{"formula": "TlCrGe2Cl8", "sg": "P-3", "xc": "r²SCAN+U+rVV10", "electric field gradient (EFG) Vzz at thallium nuclei [×10²¹ V/m²]": -8.29, "thallium electric field gradient (EFG) asymmetry parameter": 0.00, "electric field gradient (EFG) Vzz at chromium nuclei [×10²¹ V/m²]": -0.193, "chromium electric field gradient (EFG) asymmetry parameter": 0.00, "absolute value of the nuclear quadrupole coupling constant of chromium [MHz]": 0.699, "highest zero-field quadrupole resonance frequency of the Cr nuclei [MHz]": 0.350}